Within r2SCAN+rVV10, La6SnSe5 (space group C2/m, monoclinic) is found to have an ε_2 at 0.5 eV excluding the intraband (Drude) term of 21, an ε_2 at 0.75 eV excluding the intraband (Drude) term of 5.7, an ε_2 at 1 eV excluding the intraband (Drude) term of 2.8, an ε_2 at 1.25 eV excluding the intraband (Drude) term of 1.9, an ε_2 at 1.5 eV excluding the intraband (Drude) term of 4.0 and an ε_2 at 2 eV excluding the intraband (Drude) term of 6.6.
Within r2SCAN, La2Ni4PtGe3 (space group P-4m2, tetragonal) is found to have a CIE 1976 lightness of 78, a CIE a* of 1, a b* of 12 and a colour coordinate C* (CIELAB) of 12.